Sc4Co3Ni [P4/mmm]; r2SCAN; conventional cell volume: 125.0 Å³; number of atoms in the cell: 8
Li$_{4}$Cr$_{2}$O$_{5}$ [#70]; PBE+U; volume of the unit cell (Z = 8): 890.6 Å³
InGaPSb [Pmm2]; PET-OMAD-S (machine-learned potential); unit cell volume: 107.1 Å³; number of formula units Z: 1
α-Sr2CrO4 [I4/mmm]; PBEsol; volume of the conventional unit cell (14 atoms): 177.1 Å³
LuThP$_{2}$ [#123]; r2SCAN; volume of the conventional unit cell: 94.08 Å³; number of atoms in the cell: 4
thallium lead iodide [#63]; MACE-MPA-0 (machine-learned potential); cell volume V: 875.9 Å³; number of atoms in the cell: 20
Ru$_{2}$RhPt [#10]; LDA; conventional cell volume: 54.26 Å³; number of formula units Z: 1
CaBi$_{2}$Te$_{4}$ [#166]; r²SCAN+rVV10; cell volume V (hexagonal axes, Z = 3): 723.2 Å³
WReS$_{2}$Te$_{2}$ [#8]; rVV10; cell volume: 539.7 Å³; number of atoms in the cell: 24
lead(IV) sulfide [#140]; HSE06; volume of the conventional unit cell (Z = 4): 284.5 Å³
Ba$_{3}$Sr$_{2}$SnS$_{6}$ [#5]; GAM; unit cell volume (Z = 2): 749.9 Å³
tin diselenide [#166]; HSE06+D3(BJ); volume of the unit cell (hexagonal axes, Z = 3): 225.5 Å³; volume per atom: 25.06 Å³
TiTa3N6 [P21/c]; r²SCAN+rVV10; volume of the unit cell (20 atoms): 213.6 Å³; volume per atom: 10.68 Å³
ScBi$_{3}$Se$_{4}$Cl$_{4}$ [#8]; r²SCAN+D3(BJ)-ATM; unit cell volume: 697.9 Å³; number of formula units Z: 2
carbon dioxide [#225]; rVV10; cell volume (Z = 4): 94.75 Å³; volume per atom: 7.896 Å³
Cs$_{2}$PdP$_{2}$ [#63]; r²SCAN+rVV10; unit cell volume (20 atoms): 624.8 Å³